DFT results

Calculations on Pt3Si2 in P-3m1 with GGA-PBEsol yield a unit cell volume (Z = 1) of 78.74 Å³. Calculations on Rb4HfO4 in I-42m with r²SCAN yield a conventional cell volume (Z = 2) of 521.7 Å³ and a volume per atom of 28.98 Å³. With r²SCAN, we obtain for Y3PS2 in P-3m1 a unit cell volume (Z = 1) of 130.4 Å³ and a volume per atom of 21.74 Å³. Calculations on Mo5Al in Cmmm, No. 65 with r²SCAN yield a conventional cell volume of 185.2 Å³ and a number of atoms in the cell of 12. With GGA-PBEsol, we obtain for Sc3In2N5 in I4/mmm, No. 139 a cell volume of 235.3 Å³ and a number of formula units Z of 2. Calculations on Gd9C2O6Cl2 in R-3m, No. 166 with GGA-PBE yield a cell volume V (hexagonal axes) of 1002 Å³ and a number of formula units Z of 3. With GGA-PBE, we obtain for Y2Pb2O7 in Fd-3m, No. 227 a volume of the conventional unit cell of 1266 Å³ and a number of formula units Z of 8. Calculations on NaTi2O2 in R-3m, No. 166 with r²SCAN yield a cell volume V (hexagonal axes, 15 atoms) of 179.2 Å³. With r²SCAN, we obtain for BaMg3Au in P21/m a unit-cell volume (Z = 2) of 272.4 Å³. With r²SCAN, we obtain for Si24H56BiI9N4 in P-1 a unit cell volume (Z = 1) of 1842 Å³. With PBE+U, we obtain for Mn4In3Al2O14 in P321, No. 150 a unit cell volume (23 atoms) of 272.1 Å³. Calculations on eulytite (bismuth orthosilicate) with optB88-vdW yield a volume of the conventional unit cell (Z = 4) of 1107 Å³. Calculations on CdI2-type magnesium iodide with HSE yield a cell volume V (3 atoms) of 115.0 Å³. Calculations on Sc3Al2N5 in C2/m with r²SCAN yield a unit cell volume of 204.9 Å³ and a number of atoms in the cell of 20. With GGA-PBE, we obtain for CsSnClBr2 in P4/mmm a cell volume V of 196.6 Å³, a number of formula units Z of 1 and a volume per atom of 39.33 Å³. With r2SCAN+rVV10, we obtain for PbLu2Se4 in Pnma, No. 62 a cell volume of 735.3 Å³, a number of atoms in the cell of 28 and a volume per atom of 26.26 Å³. With MACE-MPA-0+D3(BJ) (machine-learned potential), we obtain for NbS2Cl2 in C2/m, No. 12 a unit cell volume (Z = 4) of 433.6 Å³ and a volume per atom of 21.68 Å³. With PET-OMat-S (machine-learned potential), we obtain for CuZn in Fd-3m a unit cell volume (16 atoms) of 207.5 Å³ and a volume per atom of 12.97 Å³. With HSE, we obtain for IrF3 in Pm-3m a unit cell volume of 63.84 Å³ and a number of atoms in the cell of 4. With r2SCAN+rVV10, we obtain for FrAlSe2 in C2/c a cell volume V of 551.5 Å³ and a number of atoms in the cell of 16. With GGA-PBEsol, we obtain for CeO in Fm-3m a cell volume V of 118.9 Å³, a number of atoms in the cell of 8 and a volume per atom of 14.86 Å³. Calculations on InGaSe2 in P-6m2, No. 187 with MACE-MPA-0+D3(BJ) (machine-learned potential) yield a unit-cell volume of 219.8 Å³ and a number of formula units Z of 2. With r2SCAN+rVV10, we obtain for rock-salt cesium bromide in Fm-3m, No. 225 a cell volume (Z = 4) of 376.8 Å³. With MACE-MPA-0 (machine-learned potential), we obtain for Li4Se3S in P3m1, No. 156 a volume of the conventional unit cell of 152.5 Å³ and a number of formula units Z of 1.